First-principles data

## trigonal HfIn2MgO6 [P-3m1]
DFT (PBEsol) results
cell volume (10 atoms): 126.1 Å³
volume per atom: 12.61 Å³

## monoclinic Ir3Zn8 [C2/m]
r2SCAN meta-GGA results
cell volume (Z = 2): 299.4 Å³

## Pd3AuSn [Cmcm]
r2SCAN meta-GGA results
cell volume (Z = 4): 337.0 Å³

## cubic Cl6Cs2PbPd [Fm-3m]
r²SCAN+rVV10 results
cell volume (Z = 4): 1186 Å³
volume per atom: 29.65 Å³

## triclinic iron pyroborate (Fe2B2O5) [P-1]
revPBE results
cell volume (Z = 2): 184.1 Å³

## hexagonal C2SbTeTi4 [P-6m2]
r2SCAN meta-GGA results
cell volume: 120.2 Å³
number of formula units Z: 1

## NbAuAl [I4mm]
PET-MAD-S 1.6 (machine-learned potential) results
cell volume: 99.90 Å³
number of formula units Z: 2

## monoclinic Ta2O3(OH)4·5H2O [C2]
r²SCAN+rVV10 results
cell volume (Z = 2): 479.9 Å³

## trigonal GaIY [P-3m1]
vdW-DF2 results
cell volume (Z = 2): 190.4 Å³

## orthorhombic Ag2As2GaO10V [Pna21]
r²SCAN+rVV10 results
cell volume: 822.4 Å³
number of atoms in the cell: 64

## Pt2Cu3Al5 [P4/mmm]
EAM (force field) results
remark: doubtful: it relaxed to a cell whose proportions differ from the given one's by over 8%
cell volume: 150.0 Å³
number of formula units Z: 1

## tetragonal EuFMnSb [P4/nmm]
r2SCAN meta-GGA results
cell volume (Z = 2): 171.0 Å³
volume per atom: 21.38 Å³

## trigonal SSeZn2 [P3m1]
DFT (PBEsol) results
cell volume: 82.83 Å³
number of formula units Z: 1

## trigonal In7Mg2 [P-31m]
r²SCAN+SOC results
cell volume (Z = 1): 225.0 Å³

## monoclinic CoF7In [P21]
r²SCAN+U+rVV10 results
cell volume (18 atoms): 210.4 Å³

## HgGeMoBr6 [P-1]
r²SCAN+rVV10 results
cell volume (Z = 6): 1778 Å³

## orthorhombic CaGe [Cmcm]
DFT-LDA results
cell volume: 185.6 Å³
number of formula units Z: 4

## Sc2Bi2Te3 [R-3m]
PBE+D3(BJ) results
cell volume (hexagonal axes): 616.1 Å³
number of formula units Z: 3
volume per atom: 29.34 Å³

## Li8Mn3Ti4O15 [Cmc21]
r²SCAN+U results
cell volume (120 atoms): 1152 Å³

## trigonal As2CsKZn2 [P-3m1]
HSE06 hybrid DFT results
cell volume: 175.6 Å³
number of formula units Z: 1

## MgCuPBr [Pmm2]
DFT (PBEsol) results
cell volume (4 atoms): 90.84 Å³
volume per atom: 22.71 Å³

## Pb2CdBeSe4 [P3m1]
r2SCAN meta-GGA results
cell volume: 237.8 Å³
number of formula units Z: 1
volume per atom: 29.72 Å³

## orthorhombic Cd6SeTe5 [Pmm2]
Stillinger-Weber (force field) results
cell volume: 394.3 Å³
number of formula units Z: 1

## orthorhombic C4GeSi3 [Amm2]
MACE-MPA-0 (machine-learned potential) results
cell volume (16 atoms): 184.3 Å³

## V11Mo [Immm]
DFT (PBEsol) results
cell volume (Z = 2): 315.1 Å³

## trigonal Au3Bi2 [P-3m1]
PET-OMAD-S (machine-learned potential) results
remark: doubtful: it relaxed to a cell whose proportions differ from the given one's by over 8%
cell volume: 117.1 Å³
number of formula units Z: 1

## KZn4P3 [R-3m]
r2SCAN meta-GGA results
cell volume (hexagonal axes): 477.1 Å³
number of atoms in the cell: 24

## orthorhombic InZnZr2 [Pmmm]
HISS results
cell volume: 80.68 Å³
number of formula units Z: 1

## cubic Co3Ni [Pm-3m]
PET-OMat-S (machine-learned potential) results
cell volume: 43.30 Å³
number of atoms in the cell: 4

## K2Te [P42/mnm]
r2SCAN meta-GGA results
cell volume: 330.7 Å³
number of atoms in the cell: 6

## YZn3Al4 [P4/mmm]
DFT-LDA results
cell volume (Z = 1): 137.5 Å³

## hexagonal Br2IIn3 [P-6m2]
SevenNet-0 (machine-learned potential) results
cell volume (6 atoms): 236.2 Å³